[G0W0 from r2SCAN, before the exciton] wurtz-stannite AgCd2GaS4: calculated G0W0 band gap without excitonic effects = 2.44 eV